HfFe2Si2 (space group Pbcm) / r²SCAN / formation energy -0.5 eV per atom
PdAuZnGa (space group F-43m) / r²SCAN / formation energy -0.4 eV per atom
SbS<sub>2</sub> (space group C2/m), starting from the C2/m structure / PET-OMAD-S (machine-learned potential) (remark: doubtful: it includes the strain energy of another functional's geometry) / formation energy -0.2 eV per atom
Ce2NpO6 (space group P-3m1) / r²SCAN / formation energy -3.7 eV per atom